NbOCl₃ (#136); r2SCAN+D3(BJ); cell volume (20 atoms): 452.3 Å³
Cs3SrInPb3 (Cmc21); r2SCAN; cell volume: 1539 Å³; number of atoms in the cell: 32